Formula; Symmetry; System; Method; Remark; Result
BiInS3; P21/m; -; derived from G0W0@HSE06; -; G0W0 correction to the HSE06 band gap 0.23 eV
RbK2NaI4; P2/m; -; r2SCAN+rVV10; -; "mean Rb Bader volume 28.6 Å³; mean K Bader volume 23.0 Å³; mean Na Bader volume 11.5 Å³; mean I Bader volume 62.3 Å³"
Cs2PtC2; P-3m1; P-for-C substitution, in the growth regime where the defect forms most readily; r2SCAN with HSE06 band edges; -; "E_f(q = +1, EF = E_VBM) 1.18 eV; E_f(q = 0, EF = E_VBM) 2.27 eV; E_f(q = -1, EF = E_VBM) 4.02 eV"
lithium niobite; P63/mmc; -3% uniaxial deformation along [11-20]; HSE; -; calculated VBM–CBM gap 2.2 eV
a-Al2O3 with a Sb3Ir metal gate; -; -; r²SCAN; "a learned potential made the glass; this method failed a lab check: effective work function on HfO₂"; eWF 4.730 eV
Li2PbUO6; R3; -; HSE; -; "calculated smallest direct gap 3.16 eV; calculated Eg^SOC 2.73 eV; calculated smallest direct gap including spin–orbit coupling (SOC) 2.88 eV"
Rh2CuAl8; C2/m; -; r²SCAN; -; "reflectivity for light of wavelength 450 nm 55 %; reflectivity for light of wavelength 550 nm 54 %; reflectivity for light of wavelength 633 nm 56 %; reflectivity for light of wavelength 650 nm 56 %"
Rb2Se2; P-62m; N on Se's site, site 2e at 0 0 0.3; r2SCAN+rVV10 with HSE06 band edges; further charges may be stable; "unpaired electron number in the q = +1 state 2; unpaired electron number in the q = 0 state 1"
Y2GeSb; Cmcm; -; r2SCAN+rVV10; -; resistivity–mean free path product along the worst axis 81.8 ×10⁻¹⁶ Ω m²
Y2Au4Ga3Ge; P-4m2; -; r²SCAN; -; "Re(ε) at 633 nm -7.5; ε2 at 633 nm 16"
Pm-3m HoHg(110) on P63mc AlN(11-20); -; -; r2SCAN+rVV10; this method failed a lab check: work of separation; work of interfacial separation 1.62 J/m²
La3Y13O24; C2; -; r²SCAN; -; wavenumber of the highest-lying longitudinal polar phonon 608 cm^-1